Simulation summary

We ran r2SCAN on a P_{O} center (4-fold site) in tetragonal La2MoO6 in I41/acd (1 in every 24 substituted) and found that its substitution energy E_sub is 8.0 eV. When a Sb_{Zn} center in triclinic ZnIn3AsTe4 in P1 (1 in every 4 substituted) is calculated with PBEsol, the substitution energy E_sub is 2.1 eV. We ran PBEsol on Ta substituting for Sn in SnS2 in I41/amd (1 in 8) (remark: doubtful) and found that its substitution energy E_sub is -1.3 eV. We ran MACE-MPA-0 (machine-learned potential) on a Si_{Sn} center in cubic ScPdCuSn in F-43m (1 in every 8 substituted) and found that its substitution energy E_sub is 0.2 eV.